Simulation summary

MgHfIr2 [P4/mmm] | r2SCAN meta-GGA | formation energy -0.87 eV per atom
Ti2NiB2 [P4/mbm] | r2SCAN meta-GGA | states at the Fermi level per eV per atom of its element (Ti 3d) 0.84 | states at the Fermi level per eV per atom of its element (Ni 3d) 0.61 | states at the Fermi level per eV per atom of its element (B 2p) 0.13
Ba3AlN3 [P63/m] | r2SCAN shifted to the HSE06 gap | refractive index at long wavelengths 2.47 | electronic permittivity 6.12 | refractive index at 589 nm 2.85 | birefringence at long wavelengths 0.318 | birefringence at 589 nm 0.590 | onset of direct absorption at 1 per μm 1.60 eV
δ-Pd2Al3 [P-3m1] | r2SCAN meta-GGA | volume 15.9 Å³ per atom
GdSi/SiGe(110) contact | r2SCAN meta-GGA | interface energy 0.783 J/m²
SrNi5 [P6/mmm] | r2SCAN meta-GGA | magnetic moment 0.43 μB per atom
K2PbTeO6 [R3] | r2SCAN meta-GGA | energy above hull 0.0 meV/atom | cohesive energy 3.80 eV/atom | density 5.21 g/cm³ | formation energy with spin-orbit coupling -1.381 eV/atom
SrY2Rh9 [R-3m] | r2SCAN meta-GGA | interband ε2 (3 eV) 15 | interband ε2 (5 eV) 6.0
Er2HfS5 [Pnma], Nb on Hf's site, in the growth that favours it most | r2SCAN with HSE06 band edges | formation energy with Fermi level in mid gap 0.44 eV
Hf4FeRu3 [Pmmm] | r2SCAN meta-GGA | largest spin moment within a sphere 1.08 μB
RbTl2UI6 [R3] | r2SCAN+U | computed least direct gap 2.46 eV | computed band gap with spin-orbit coupling 1.94 eV
zinc-blende AlSb(110) deposited on tetragonal CdZnTe2(100) [zincblende (110)], fit 2 | HSE06 hybrid DFT (remark: not checked against measurements) | valence offset (film less substrate) 0.36 eV | conduction offset (film less substrate) 0.38 eV
YSc3O6 [P21/m], point defect Mg_Y | r2SCAN with HSE06 band edges | zero phonon line (electron capture at charge 0) 3.52 eV | relaxation energy (electron capture at charge 0) 1.19 eV | mean phonon energy (electron capture at charge 0) 50 meV | lower bound on the Huang Rhys factor (electron capture at charge 0) 23.8 | classical barrier to nonradiative capture (electron capture at charge 0) 1.15 eV | emission peak if radiative (electron capture at charge 0) 2.33 eV
AgMg2InS4 [I-42m], point defect Sn_In, in the growth that favours it most | r2SCAN with HSE06 band edges (remark: further charges may be stable) | formation energy with Fermi level at valence band top (charge +1) -1.11 eV | formation energy with Fermi level at valence band top (charge -1) 3.51 eV
amorphous Sb27Sn8Se65 | r2SCAN+rVV10 (remark: a learned potential made the glass; its conductivities tend to be high) | Cahill-Pohl minimum thermal conductivity at 300 K 0.27 W/(m K) | Cahill-Pohl minimum thermal conductivity at high temperature 0.27 W/(m K) | longitudinal speed of sound 2.29 km/s | transverse speed of sound 1.21 km/s
LaIr2B2 [Fddd] | r2SCAN meta-GGA | rms displacement along one axis at 298 K (La) 0.086 Å | rms displacement along one axis at 298 K (Ir) 0.062 Å | rms displacement along one axis at 298 K (B) 0.083 Å
TaVTi4Ga2 [I4/mmm], +2% biaxial strain in the (001) plane | r2SCAN meta-GGA | magnetic moment 0.33 μB per atom
glassy C41Si59 (2.348 g/cc) | r2SCAN+rVV10 (remark: a learned potential made the glass) | harmonic heat capacity (500 K) 0.971 J/(g K) | harmonic heat capacity (600 K) 1.02 J/(g K)
Hf3Zr3FeSn2 [P-62m] | r2SCAN meta-GGA | resistivity times mean free path along worst axis 32.0 ×10⁻¹⁶ Ω m² | spin polarisation of current 10 %
Mg2Cd3HgS6 [Cm] | HSE06 hybrid DFT | computed widest gap near the Fermi level 2.275 eV | computed gap between filled and empty levels 2.275 eV
hexagonal BaAgSb(10-10) deposited on cubic InAs(110) | r2SCAN+rVV10 with HSE06 band edges | valence offset (film less substrate) 1.08 eV | conduction offset (film less substrate) 1.14 eV
Ce2SeCl2F2 [R-3m] | r2SCAN+rVV10 | field gradient Vzz (Se) 1.95 ×10²¹ V/m² | field gradient's asymmetry (Se) 0.00 | field gradient Vzz (Cl) 0.39 ×10²¹ V/m² | field gradient's asymmetry (Cl) 0.30 | quadrupole coupling size (Cl) 0.767 MHz | highest NQR line (Cl) 0.389 MHz
Cd5Te4S [R3m] | r2SCAN with spin–orbit coupling (remark: The undoped crystal's own electrons and holes change the coefficient by 10 μV/K or more up to 10¹⁸ per cm³ at 600 K and up to 10¹⁹ at 900 K, and the second set's often at heavier doping and lower temperature too. Those values hang on the gap, and on giving electrons and holes the same relaxation time. r2SCAN usually makes a gap too narrow. HSE06 gives these bands a gap of 0.84 eV) | undoped Seebeck coefficient with scattering by density of states (300 K) -781 μV/K | undoped Seebeck coefficient with scattering by density of states (600 K) -410 μV/K | undoped Seebeck coefficient with scattering by density of states (900 K) -284 μV/K
Cd3Se2S [Cc] | r2SCAN+rVV10 | magnetic moment 0.00 μB per atom